DFT results

formula, symmetry, functional, result
LuBa₂O₄, "I4/mmm, tetragonal", r2SCAN, product of resistivity and electron mean free path along the least favourable axis 44.1 ×10⁻¹⁶ Ω m²; degree of transport spin polarisation -100 %
Zn₂Pt₃Ti₃, "Immm, orthorhombic", r2SCAN, product of resistivity and electron mean free path along the least favourable axis 42.4 ×10⁻¹⁶ Ω m²